1. TiFe3 (space group Cmcm): r2SCAN with spin–orbit coupling spin magnetization μ₀M 1.28 T
2. Mn3Fe2RhAs3 (space group Amm2): r2SCAN with spin–orbit coupling spin magnetization μ₀M 1.35 T
3. Pt2NiAl (space group Fm-3m): r2SCAN with spin–orbit coupling spin magnetization μ₀M 0.10 T
4. monoclinic Ni5Al (space group C2/m): r2SCAN with spin–orbit coupling spin magnetization μ₀M 0.40 T
5. trigonal YMnCrO6 (space group P-31c): r2SCAN with spin–orbit coupling spin magnetization μ₀M 0.46 T
6. Sc2CoZn (space group Fm-3m): r2SCAN with spin–orbit coupling spin magnetization μ₀M 0.09 T
7. Sr5Fe4WO15 (space group C2/m): r2SCAN with spin–orbit coupling spin magnetization μ₀M 0.31 T
8. Cu3FeS4 (space group P-43m): r2SCAN with spin–orbit coupling spin magnetization μ₀M 0.23 T